Computed values

r2SCAN predicts that LaIrAl3 (I4mm) has a conventional cell volume of 201.7 Å³ and a number of formula units Z of 2.